Calculated properties

formula	space group	functional	result
intermetallic SrMgGa4	P6/mmm, hexagonal	GGA-PBEsol	unit cell volume 125.3 Å³; number of formula units Z 1
magnesium tantalate	Fddd, orthorhombic	HSE	unit cell volume (72 atoms) 898.6 Å³
molybdenum arsenide (Mo5As4)	I4/m, tetragonal	r²SCAN	volume of the unit cell 304.9 Å³; number of atoms in the cell 18; volume per atom 16.94 Å³
intermetallic Fe2Pt	C2/m, monoclinic	GGA-PBEsol	cell volume V 153.5 Å³; number of formula units Z 4; volume per atom 12.79 Å³
scandium aluminum nitride (ScAlN2)	Pmm2, orthorhombic	GGA-PBEsol	volume of the conventional unit cell 117.8 Å³; number of formula units Z 3; volume per atom 9.820 Å³
lithium silver sulfide (Li3AgS2)	P42/mcm, tetragonal	r²SCAN	volume of the conventional unit cell (12 atoms) 210.6 Å³
NbSi7C8	P3m1, trigonal	GFN1-xTB (tight binding)	volume of the unit cell (16 atoms) 185.7 Å³; volume per atom 11.60 Å³
gallium aluminum arsenide (GaAlAs2)	Pmc21, orthorhombic	GFN1-xTB (tight binding)	unit cell volume 182.3 Å³; number of formula units Z 2; volume per atom 22.79 Å³
Sn6S5	C2/m	GGA-PBEsol	unit cell volume (22 atoms) 518.3 Å³
sodium strontium uranium oxide (Na3Sr2UO6)	C2/m, monoclinic	r2SCAN+U	unit-cell volume (Z = 2) 367.0 Å³; volume per atom 15.29 Å³
intermetallic MoPd2Zn	I4/mmm, tetragonal	GGA-PBEsol	volume of the conventional unit cell (Z = 2) 114.4 Å³
Cd3Zn2Se2Te3	R3m, rhombohedral	HISS	conventional cell volume (hexagonal axes, 30 atoms) 889.9 Å³; volume per atom 29.66 Å³
In2Au2Ag	P-3m1	MACE-MPA-0 (machine-learned potential)	unit cell volume 110.3 Å³; number of formula units Z 1; volume per atom 22.07 Å³
EuZn2P2	P-3m1	r²SCAN	cell volume (5 atoms) 98.35 Å³
Ni2MnAl	P4/mmm	SevenNet-l3i5 (machine-learned potential)	volume of the conventional unit cell 48.05 Å³; number of formula units Z 1
Hf2PtS2Te2Se2	Cm	rev-vdW-DF2	unit-cell volume (18 atoms) 452.8 Å³
intermetallic Fe3CoAl4	P4/mmm, tetragonal	r²SCAN	conventional cell volume 98.08 Å³; number of formula units Z 1
ZrTi2PdNi3P4	Pm	r²SCAN	unit cell volume 155.9 Å³; number of atoms in the cell 11; volume per atom 14.17 Å³
Mg3SSeTe	Imm2	MACE-MPA-0 (machine-learned potential)	conventional cell volume 336.6 Å³; number of formula units Z 2
CaB3O5F	P21	r²SCAN	unit cell volume 224.8 Å³; number of atoms in the cell 20
titanium tungsten indium carbide (TiWInC)	P63mc, hexagonal	GGA-PBEsol	unit-cell volume 114.5 Å³; number of formula units Z 2
carbon dioxide	Ima2, orthorhombic	revPBE+D3(BJ)	volume of the conventional unit cell (Z = 8) 225.7 Å³; volume per atom 9.405 Å³
indium gallium phosphide (In2Ga3P5)	I-4m2, tetragonal	PBEsol+D3	unit cell volume 443.3 Å³; number of formula units Z 2
Cs2GeCl5I	I4mm, tetragonal	HSE	volume of the conventional unit cell 627.0 Å³; number of formula units Z 2